DFT results

Within r²SCAN, InGa4AsSb4 in R3m (remark: metallic, and in good metals electrons carry most of the heat; the lattice part leaves out scattering by electrons, so may be too high) is found to have a lowest optical phonon at the zone centre (negative if imaginary) of 30.80 cm⁻¹, a mean lattice thermal conductivity at 300 K of 11.47 W/(m K), a lattice thermal conductivity across the c axis at 300 K of 13.10 W/(m K) and a mean lattice thermal conductivity at 300 K with a single isotope of each element of 11.62 W/(m K).
Within GGA-PBEsol, Pb3SiO6 in R-3 is found to have a lowest optical phonon at the zone centre (negative if imaginary) of 81.25 cm⁻¹.
the Ni-Ag-Au compound Ni$_{8}$AgAu in P2/m, #10 was studied in EAM (force field), where its lowest optical phonon at the zone centre (negative if imaginary) equals 47.61 cm⁻¹.
Within GGA-PBEsol, Ga4BAs5 in R3m (-0.5% uniaxial strain along [11-20]) is found to have a lowest optical phonon at the zone centre (negative if imaginary) of 45.26 cm⁻¹.
Within r²SCAN, Cs$_{2}$TeO$_{4}$ in I$\bar{4}$2m, #121 is found to have a lowest optical phonon at the zone centre (negative if imaginary) of 23.07 cm⁻¹, a mean electronic relative permittivity of 2.076, a long-wavelength refractive index (mean over directions) of 1.441 and a birefringence (extraordinary less ordinary index) of -0.009.
Within MACE-MPA-0 (machine-learned potential), RuCd2 in P4/mmm (on the lattice of RuIn2) is found to have a lowest optical phonon at the zone centre (negative if imaginary) of 82.26 cm⁻¹.
the tantalum hafnium molybdenum phosphide Ta$_{2}$HfMoP$_{4}$ in Pmm2, #25 was studied in MACE-MPA-0 (machine-learned potential), where its lowest optical phonon at the zone centre (negative if imaginary) equals 78.17 cm⁻¹.
AlB5N6 in P3m1 (+2.25% biaxial strain in the (0001) plane) was studied in r²SCAN, where its lowest optical phonon at the zone centre (negative if imaginary) equals 164.8 cm⁻¹, its mean lattice thermal conductivity at 300 K equals 133.8 W/(m K), its lattice thermal conductivity across the c axis at 300 K equals 167.6 W/(m K) and its mean lattice thermal conductivity at 300 K with a single isotope of each element equals 158.3 W/(m K).
Within r²SCAN, the cadmium nitride Cd$_{3}$N$_{2}$ in P$\bar{3}$m1, #164 is found to have a lowest optical phonon at the zone centre (negative if imaginary) of 76.84 cm⁻¹.
Within GGA-PBEsol, TaMoC2 in R3m is found to have a lowest optical phonon at the zone centre (negative if imaginary) of 166.3 cm⁻¹, a resistivity from phonons at 300 K (in the basal plane) of 27.44 μΩ cm, a resistivity from phonons at 300 K (along c) of 17.56 μΩ cm, an electron-phonon coupling constant λ of 0.581 and an electrons' mean free path at 300 K of 4.895 nm.
Within GGA-PBEsol, Sr$_{2}$OS in R$\bar{3}$m, #166 is found to have a lowest optical phonon at the zone centre (negative if imaginary) of 101.9 cm⁻¹, a mean lattice thermal conductivity at 300 K of 2.974 W/(m K), a lattice thermal conductivity across the c axis at 300 K of 2.595 W/(m K), a lattice thermal conductivity along the c axis at 300 K of 3.732 W/(m K) and a mean lattice thermal conductivity at 300 K with a single isotope of each element of 2.979 W/(m K).
GeF4 in I-43m was studied in MACE-MPA-0+D3(BJ) (machine-learned potential), where its lowest optical phonon at the zone centre (negative if imaginary) equals 100.0 cm⁻¹.
Mg3N2 in P63/mmc (-2.25% biaxial strain in the (0001) plane) was studied in HSE, where its lowest optical phonon at the zone centre (negative if imaginary) equals 140.4 cm⁻¹.
Within SevenNet-0 (machine-learned potential), the zinc bismuth telluride ZnBiTe in Pmn2$_{1}$, #31 (on the lattice of NiBiTe) is found to have a lowest optical phonon at the zone centre (negative if imaginary) of 35.80 cm⁻¹.
Within r²SCAN, CsH$_{2}$I in Pmmn, #59 (+0.8% biaxial strain in the (001) plane) is found to have a lowest optical phonon at the zone centre (negative if imaginary) of -167.7 cm⁻¹, a mean electronic relative permittivity of 2.633 and a long-wavelength refractive index (mean over directions) of 1.623.
Within GGA-PBEsol, HfMo$_{2}$Si$_{2}$C$_{5}$ in P3m1, #156 is found to have a lowest optical phonon at the zone centre (negative if imaginary) of 23.30 cm⁻¹.
the Zn-Ga-Sn-Bi compound ZnGaSnBi$_{3}$ in Imm2, #44 was studied in GGA-PBEsol, where its lowest optical phonon at the zone centre (negative if imaginary) equals 23.36 cm⁻¹.
Fe2Ru5Si in Pbam was studied in MACE-MPA-0 (machine-learned potential) (remark: not the ground state), where its lowest optical phonon at the zone centre (negative if imaginary) equals 39.99 cm⁻¹.
Within HSE, the Hf-Ni-Bi compound HfNiBi in F$\bar{4}$3m, #216 (+3% biaxial strain in the (110) plane, other dimensions held) is found to have a lowest optical phonon at the zone centre (negative if imaginary) of 117.1 cm⁻¹.
the Ta-Rh-Ni compound TaRhNi$_{4}$ in F$\bar{4}$3m, #216 was studied in GGA-PBEsol, where its lowest optical phonon at the zone centre (negative if imaginary) equals 113.7 cm⁻¹.
the sodium strontium lanthanum telluride NaSr$_{2}$LaTe$_{4}$ in P2/m, #10 was studied in r²SCAN, where its lowest optical phonon at the zone centre (negative if imaginary) equals 48.42 cm⁻¹.
the strontium indium niobium oxide Sr$_{2}$InNbO$_{6}$ in Fm$\bar{3}$m, #225 was studied in r2SCAN+D3(BJ)-ATM, where its lowest optical phonon at the zone centre (negative if imaginary) equals -170.9 cm⁻¹, its mean electronic relative permittivity equals 4.237, its long-wavelength refractive index (mean over directions) equals 2.058 and its birefringence (extraordinary less ordinary index) equals 0.000.
Within SevenNet-l3i5 (machine-learned potential), the strontium aluminum fluoride SrAlF$_{6}$ in Fm$\bar{3}$m, #225 (on the lattice of CaAlF6) is found to have a lowest optical phonon at the zone centre (negative if imaginary) of -109.7 cm⁻¹.
the zirconium nitride Zr$_{4}$N$_{3}$ in R3m, #160 was studied in MACE-MPA-0 (machine-learned potential), where its lowest optical phonon at the zone centre (negative if imaginary) equals 73.98 cm⁻¹.